VSbO₄ (vanadium antimonate) (P2₁/c, monoclinic) | r²SCAN | E_form -2.07 eV per atom
CsTbS2 (R-3m), (10-11) surface, ending in half a plane of Cs over S | r2SCAN+rVV10 (remark: 4f levels left out) | filled surface-state level above E_v 0.10 eV | average surface stress (f_xx + f_yy)/2 (positive in tension) 0.4 N/m
α-manganese molybdate(010) surface, 2 O (out of 6 O) termination above Mn, a half layer of Mo, 4 O (out of 6 O) and Mn₂Mo₂O₄ | r2SCAN+U | perpendicular relaxation of the outermost oxygen atoms away from the slab's central plane -0.01 Å
Bi₂INdO₄ (P4/mmm, tetragonal), 300 K | r²SCAN | κ_L,a 7.2 W/m-K | b-axis lattice thermal conductivity 7.2 W/m-K | lattice part of the thermal conductivity along c 1.5 W/m-K
Cs₃I₈Mn₂ (R-3m, rhombohedral) | HSE06 | theoretical bandgap E_g for a single spin orientation 4.51 eV
C₂₈H₃₂N₆ (P-1, triclinic) | HSE06 | theoretical direct gap E_g^dir 4.51 eV | theoretical energy gap including spin-orbit interaction 4.49 eV
La₂SnTe₅ (Pbam, orthorhombic) | r2SCAN+rVV10 | bulk resistivity times mean free path along the axis where the product is largest 209 ×10⁻¹⁶ Ω m²
AgCO3 (R-3c) | r²SCAN | unit cell dimension a 4.964 Å | unit-cell edge length c 16.03 Å | D_calc 4.891 g/cm³ | mean nearest-neighbour distance 1.489 Å
C₉H₇I₂Mo (P-1, triclinic) | r2SCAN+rVV10 | theoretical band gap E_g 1.13 eV
silica(100) (I-42d)/titanium aluminide (101) | r2SCAN+rVV10 (remark: an idealized interface; this method failed its lab check) | inverse areal capacitance of the interface with ions free to relax -2.4 m²/F | added EOT (electronic + ionic response) -0.8 Å
TbH2Br (R-3m), holes | r2SCAN with spin–orbit coupling | Seebeck coefficient at 600 K and a carrier concentration of 1e+18 cm⁻³ 483 μV/K | Seebeck coefficient at 600 K and a carrier concentration of 1e+19 cm⁻³ 286 μV/K | Seebeck coefficient at 600 K and a carrier concentration of 1e+20 cm⁻³ 97 μV/K
GeO₂V (R-3m, rhombohedral) | r²SCAN | theoretical band gap E_g 0.00 eV
HfPbRb₂Se₄ (P2/m, monoclinic) | PBEsol | transverse wave speed c_T in a polycrystalline solid 1.916 km/s | θ_D from the mean sound velocity 205.0 K
AlBGa₂N₄ (P-42m, tetragonal) | SCAN+rVV10 | cell volume per atom 9.6 A^3/atom
Ag₅F₂ (C2/m, monoclinic) | r²SCAN | orbital-resolved DOS at E_F for Ag 4d (eV⁻¹ per Ag atom) 0.043 | orbital-resolved DOS at E_F for F 2p (eV⁻¹ per F atom) 0.056
WSi2 on CdS(000-1) | r²SCAN | specific interface energy γ_i 1.63 J/m^2
magnesium aluminate spinel (Fd-3m, cubic) | BEEF-vdW, with its ensemble's spread | E_form -3.00 eV per atom [measured: formation enthalpy -2288 kJ/mol (spinel, 298 K)]
CoCO₃ (cobalt carbonate) (R-3c, rhombohedral) | BEEF-vdW | E_form -1.13 eV per atom [measured: formation enthalpy -702.5 kJ/mol, or -1.456 eV/atom (hexagonal, 298 K)]
Cl₄CuGaP₂ (Ccce, orthorhombic) | r2SCAN+rVV10 | incompressibility 14 GPa
Ti2CrPt9 (P4/mmm) | r²SCAN | G 108 GPa | elastic modulus 283 GPa | Poisson's ratio σ 0.31 | D_calc 17.6 g/cm³ | B 248 GPa | universal elastic anisotropy index 0.28
Ba₃Ga₂In₂ (Immm, orthorhombic) | r²SCAN | bulk resistivity times mean free path along the axis where the product is largest 527 ×10⁻¹⁶ Ω m²
Au₂HfTi (P4mm, tetragonal), at 7.5 GPa | r²SCAN | lowest ω_opt(Γ) (< 0 if imaginary) 106.9 cm^-1
BrI₂K₃ (P-3m1, trigonal) | r2SCAN+rVV10 | root-mean-square displacement of K along one axis at 298 K 0.177 Å | root-mean-square displacement of I along one axis at 298 K 0.173 Å | root-mean-square displacement of Br along one axis at 298 K 0.171 Å
ScMg3Ag2 (Pmc21) | r²SCAN | Fermi-level density of states 0.53 per eV per atom
Cl₆Cu₂HgRb₂ (C2/m, monoclinic) | HSE06 | theoretical band gap E_g 1.54 eV
CdBe3SeTe3 (Amm2) | PET-OMat-S+D3(BJ) (machine-learned potential) (remark: without LO-TO splitting) | maximum zone-center phonon frequency (no LO-TO splitting) 515 cm^-1
MoO₃ (molybdenum trioxide) (Pna2₁, orthorhombic), 300 K | r²SCAN | Λ_median of heat-carrying phonons 6.6 nm | v_median of heat-carrying phonons 2.8 km/s | median τ_ph (heat carriers) 2.4 ps
NO₂Ti₆ (Pnnm, orthorhombic) | r²SCAN (remark: metallic, and in good metals electrons carry most of the heat) | K/G 1.50 | longitudinal elastic wave velocity (v_l) 8.61 km/s | transverse elastic wave velocity v_t 5.11 km/s | average sound velocity 5.66 km/s | Debye temperature θ_D 734 K | theoretical minimum κ_L 2.0 W/m-K
Li4CuBr5 (R3m) | B3PW91 | theoretical band gap E_g 3.64 eV
V2Ni9Rh (P4/mmm) | r²SCAN | nearest-neighbour bond length d(V–Ni) 2.40 Å | shortest Ni–Ni bond length 2.46 Å | nearest-neighbour bond length d(Ni–Rh) 2.51 Å
Ti2PdIn (P21/m) | r²SCAN | n(In 5p) per atom summed over filled states 2.6 | DOS-weighted average of E − E_F over occupied In 5p states -2.67 eV
CoLa₄Zn (P2₁/m, monoclinic) | r²SCAN | cell volume per atom 28.7 A^3/atom